According to Stillinger-Weber (force field), wurtzite cadmium selenide (P63mc, no. 186) has a unit cell volume of 110.7 Å³ and a number of atoms in the cell of 4. According to r2SCAN+U, Na2NiMn2O6 (C2/m) has a unit cell volume of 236.5 Å³ and a number of atoms in the cell of 22.